Simulation summary

| compound | space group | theory | total spin moment [μB per formula unit] |
|---|---|---|---|
| Re6C2N | No. 63 | r²SCAN | 0.00 |